crystal, functional, remark, result
a-Ge21Si18S61, r2SCAN+rVV10, a learned potential made the glass, mean Born charge (Ge) 2.06 e; mean Born charge (S) -1.45 e; mean Born charge (Si) 2.50 e
amorphous Zr36La26Si26Hf12 oxide, r2SCAN+rVV10, a learned potential made the glass, mean Born charge (Hf) 4.94 e; mean Born charge (La) 4.20 e; mean Born charge (O) -2.33 e; mean Born charge (Si) 3.44 e; mean Born charge (Zr) 4.91 e
amorphous 37.9B2O3-62.1SiO2 (mol%), r2SCAN+rVV10, a learned potential made the glass; the cells have voids, mean Born charge (B) 2.24 e; mean Born charge (O) -1.55 e; mean Born charge (Si) 3.24 e
amorphous 85.2Al2O3-14.8ZrO2 (mol%), r2SCAN+rVV10, a learned potential made the glass, mean Born charge (Al) 2.81 e; mean Born charge (O) -1.91 e; mean Born charge (Zr) 4.48 e
amorphous 59.5ZnO-32.4SnO2-8.1Ga2O3 (mol%), r2SCAN+rVV10, a learned potential made the glass, mean Born charge (Ga) 2.92 e; mean Born charge (O) -2.05 e; mean Born charge (Sn) 3.94 e; mean Born charge (Zn) 2.17 e
amorphous La50Ta19Hf17Bi14 oxide, r2SCAN+rVV10, a learned potential made the glass, mean Born charge (Bi) 3.81 e; mean Born charge (Hf) 4.78 e; mean Born charge (La) 4.25 e; mean Born charge (O) -2.56 e; mean Born charge (Ta) 5.68 e
amorphous 78.8SiO2-12.7Al2O3-8.5B2O3 (mol%), r2SCAN+rVV10, a learned potential made the glass; the cells have voids, mean Born charge (Al) 2.67 e; mean Born charge (B) 2.18 e; mean Born charge (O) -1.61 e; mean Born charge (Si) 3.19 e
amorphous 74ZrO2-20HfO2-6SiO2 (mol%), r2SCAN+rVV10, a learned potential made the glass, mean Born charge (Hf) 5.04 e; mean Born charge (O) -2.51 e; mean Born charge (Si) 3.63 e; mean Born charge (Zr) 5.12 e
a-Si0.72Ca0.17Al0.11O0.562N0.809, r2SCAN+rVV10, a learned potential made the glass, mean Born charge (Al) 2.67 e; mean Born charge (Ca) 2.43 e; mean Born charge (N) -2.31 e; mean Born charge (O) -1.96 e; mean Born charge (Si) 3.14 e
amorphous Si64H25C11 at 2.160 g/cm³, r2SCAN+rVV10, a learned potential made the glass; the alloy has partly unmixed, mean Born charge (C) -1.16 e; mean Born charge (H) -0.18 e; mean Born charge (Si) 0.27 e
amorphous 76SiO2-24SrO (mol%), r2SCAN+rVV10, a learned potential made the glass, mean Born charge (O) -1.69 e; mean Born charge (Si) 3.14 e; mean Born charge (Sr) 2.40 e
a-Ge40S21Te21Se18, r2SCAN+rVV10, a learned potential made the glass, mean Born charge (Ge) 2.35 e; mean Born charge (S) -1.98 e; mean Born charge (Se) -1.70 e; mean Born charge (Te) -1.00 e
amorphous 47.6HfO2-22Al2O3-30.5TiO2 (mol%), r2SCAN+rVV10, a learned potential made the glass, mean Born charge (Al) 3.08 e; mean Born charge (Hf) 5.07 e; mean Born charge (O) -2.32 e; mean Born charge (Ti) 4.66 e
amorphous Ge28Se53S19, r2SCAN+rVV10, a learned potential made the glass, mean Born charge (Ge) 2.41 e; mean Born charge (S) -1.28 e; mean Born charge (Se) -0.81 e
amorphous Si71P29 oxide, r2SCAN+rVV10, a learned potential made the glass, mean Born charge (O) -1.55 e; mean Born charge (P) 3.40 e; mean Born charge (Si) 3.32 e
a-Al0.35Hf0.24Si0.24Zr0.17O1.589N0.157, r2SCAN+rVV10, a learned potential made the glass, mean Born charge (Al) 2.90 e; mean Born charge (Hf) 4.73 e; mean Born charge (N) -2.52 e; mean Born charge (O) -2.13 e; mean Born charge (Si) 3.38 e; mean Born charge (Zr) 4.76 e